SnSc2O (space group Pnma), 119Sn Mössbauer parameters | DFT (r2SCAN) | δ(Sn) relative to CaSnO3 or SnO2: 1.92 mm/s | nuclear quadrupole splitting of Sn: -2.00 mm/s | electric field gradient Vzz at Sn: 21.5 ×10²¹ V/m² | (Vxx − Vyy)/Vzz at the Sn site: 0.87
SnSrBa2Se4 (space group P2/m), 119Sn Mössbauer parameters | r²SCAN+rVV10 | δ(Sn) relative to CaSnO3 or SnO2: 3.98 mm/s | nuclear quadrupole splitting of Sn: -0.03 mm/s | electric field gradient Vzz at Sn: 0.37 ×10²¹ V/m² | (Vxx − Vyy)/Vzz at the Sn site: 0.20
Au6Ga2Sn (space group C2/m), 119Sn Mössbauer spectrum | DFT (r2SCAN) | δ(Sn) relative to CaSnO3 or SnO2: 2.11 mm/s | nuclear quadrupole splitting of Sn: -1.48 mm/s | electric field gradient Vzz at Sn: 17.7 ×10²¹ V/m² | (Vxx − Vyy)/Vzz at the Sn site: 0.21
SnPt6Ba2As (space group C2/m), 119Sn Mössbauer parameters | DFT (r2SCAN) | δ(Sn) relative to CaSnO3 or SnO2: 1.44 mm/s | nuclear quadrupole splitting of Sn: 1.19 mm/s | electric field gradient Vzz at Sn: -14.3 ×10²¹ V/m² | (Vxx − Vyy)/Vzz at the Sn site: 0.22
SnHfCrO6 (space group P-31c), 119Sn Mössbauer parameters | DFT (r2SCAN) | δ(Sn) relative to CaSnO3 or SnO2: 0.06 mm/s | nuclear quadrupole splitting of Sn: 0.00 mm/s | electric field gradient Vzz at Sn: 0.048 ×10²¹ V/m² | (Vxx − Vyy)/Vzz at the Sn site: 0.00
SnAlAu2 (space group P2_1/m), 119Sn Mössbauer parameters | DFT (r2SCAN) | δ(Sn) relative to CaSnO3 or SnO2: 2.61 mm/s | nuclear quadrupole splitting of Sn: -0.25 mm/s | electric field gradient Vzz at Sn: 2.73 ×10²¹ V/m² | (Vxx − Vyy)/Vzz at the Sn site: 0.82
SnRh4Sc3 (space group R-3m), 119Sn Mössbauer parameters | DFT (r2SCAN) | δ(Sn) relative to CaSnO3 or SnO2: 1.35 mm/s | nuclear quadrupole splitting of Sn: -0.04 mm/s | electric field gradient Vzz at Sn: 0.43 ×10²¹ V/m² | (Vxx − Vyy)/Vzz at the Sn site: 0.00
SnCa (space group I4/mmm), 119Sn Mössbauer parameters | DFT (r2SCAN) | δ(Sn) relative to CaSnO3 or SnO2: 2.10 mm/s | nuclear quadrupole splitting of Sn: 1.49 mm/s | electric field gradient Vzz at Sn: -17.7 ×10²¹ V/m² | (Vxx − Vyy)/Vzz at the Sn site: 0.31